First-principles data

- Mg7In (Fm-3m): r2SCAN+D3(BJ)+SOC volume of the conventional unit cell 704.7 Å³, number of atoms in the cell 32
- full-Heusler Ru2VSi: LDA unit cell volume 198.1 Å³, number of atoms in the cell 16
- tetragonal SrMgSi (P4/nmm): GGA-PBE cell volume (Z = 2) 155.7 Å³
- orthorhombic BiTaN2Cl2 (Cmmm): SevenNet-l3i5 (machine-learned potential) unit-cell volume (Z = 2) 226.1 Å³